According to evGW0@r2SCAN, InAl2N3 (space group Cmc21, no. 36) has a calculated smallest direct gap of 3.824 eV. At the r²SCAN level, Ta2FeCoIr2Zn2 (space group P-4m2) shows a states at Fermi level with spin-orbit coupling of 0.42 per eV per atom and a cohesive energy with spin-orbit coupling of 5.39 eV/atom. According to r2SCAN with spin–orbit coupling, Nb4FeGa (space group P4/mcc, no. 124) has a magnetic anisotropy constant of -0.35 MJ/m³ and a magnetic anisotropy energy of -0.22 meV per magnetic atom. According to HSE12s, a CsCl2(100) slab (space group I4/mmm, no. 139) (9.4 Å thick layer) has a surface ionization energy of 6.64 eV. At the GGA-PBEsol level, Gd2ScO2 (space group I4/mmm, no. 139) shows a density of states within about 0.2 eV of the Fermi level of 0.900 states/eV per atom, a spin polarisation near the Fermi level of -0.55 % and a largest spin moment on one atom of 6.841 μB. At the r²SCAN level, an A15 Nb3Bi(100) slab (a half-occupied layer of Nb termination above Nb2Bi) shows a surface energy of 1.87 J/m2. At the r²SCAN level, Y4NiAl12 (space group Im-3m) shows a reflectance (450 nm) of 58 %, a reflectance (550 nm) of 57 %, a reflectance (633 nm) of 58 % and a reflectance (650 nm) of 59 %. At the r²SCAN level, Rb2LiBrF6 (space group Pmmn) shows a mean electron effective mass of 1.80 m_e. According to r2SCAN+rVV10, Y4CuTe2Se (space group P2/m) has a shear modulus of 34.3 GPa, a Young's modulus of 88.1 GPa, a Poisson ratio of 0.28, a density of 5.94 g/cm³, a hydrostatic bulk modulus of 67.3 GPa and a universal anisotropy index of 1.3. At the r2SCAN+rVV10 level, W (110)/Sr-terminated SrSnO3 (010) shows a spacing of 2.25 Å. According to r²SCAN, Ni2S (space group C2/c, no. 15) has a plasma frequency of 3.84 eV, a rms Fermi velocity of 3.37 ×10⁵ m/s, a resistivity times mean free path of 11.8 ×10⁻¹⁶ Ω m², a lowest plasma frequency of 3.36 eV, a highest plasma frequency of 4.16 eV and a resistivity times mean free path along best axis of 9.87 ×10⁻¹⁶ Ω m². At the r2SCAN+rVV10 with HSE06 band edges level, ZrSi2 (010)/cubic HfO2 (111) (remark: this method failed a lab check: a barrier's change between two metals on one substrate) shows an electron barrier of 1.54 eV and a hole barrier of 3.89 eV.